HSE06 predicts that CuCr₂O₃ [C2/m] (remark: another spin order may be lower) has a total magnetic moment of 1.00 μB/formula unit.
PBEsol predicts that Zr₂H₃Se [P3̄m1] has a total magnetic moment of 0.00 μB/formula unit.